With HISS+SOC, we obtain for the ordered Ga0.75Al0.25P0.25As0.75(11-20) surface [P3m1, No. 156] (4.0 Å film) a CBM depth below vacuum of 3.50 eV.
Calculations on the VS(010) surface [Cmcm, No. 63] (S termination above 2 V, from the bulk band edges) with DFT-HSE06 yield a CBM depth below vacuum of 3.28 eV.
With DFT-r2SCAN, we obtain for the (100) surface of Y2P4O13 [C2221] (ending in half a plane of O over 2 O (out of PO2), half a plane of Y2P2O4, P (out of PO2), half a plane of O and O, from the bulk band edges) a CBM depth below vacuum of 2.13 eV.
With DFT-HSE06, we obtain for the Ba3SiS5(011) surface [Pnma, No. 62] (S termination above Ba, from the bulk band edges) a CBM depth below vacuum of 0.84 eV.
Calculations on the RbSnCl2I(001) surface [P21/m, No. 11] (8.2 Å film) with r2SCAN+D3(BJ)-ATM yield a CBM depth below vacuum of 2.81 eV.
With DFT-r2SCAN, we obtain for the Mg2PdO4(110) surface [Cmmm, No. 65] (a half-occupied layer of Mg termination above 2 O, from the bulk band edges) a CBM depth below vacuum of 1.64 eV.
Calculations on the (001) surface of CaSn2O4 [Imma] (ending in Sn2O4 over Sn, from the bulk band edges) with DFT-HSE06 yield a CBM depth below vacuum of 3.02 eV.
With HSEsol, we obtain for the (10-10) surface of BaZrO3 [R-3c] (6.8 Å film) a CBM depth below vacuum of 1.26 eV.
With DFT-r2SCAN, we obtain for the (100) surface of GeSi7 [P-43m] (ending in 2 Si over 2 Si and 2 Si, from the bulk band edges) a CBM depth below vacuum of 4.32 eV.
With DFT-HSE06, we obtain for the ZnB3O4(OH)3(100) surface [P21/c, No. 14] (O termination above BH, from the bulk band edges) a CBM depth below vacuum of 1.98 eV.
With r2SCAN+rVV10, we obtain for the (110) surface of Ag2In2Te3S [C2] (ending in Ag over Te, from the bulk band edges) a CBM depth below vacuum of 4.56 eV.
Calculations on the (0001) surface of 2H-MoS2 [P63/mmc] (ending in S over Mo, from the bulk band edges) with DFT-HSE06 yield a CBM depth below vacuum of 4.23 eV. Experiment gives MoS2 (P63/mmc) a surface electron affinity of 4 eV.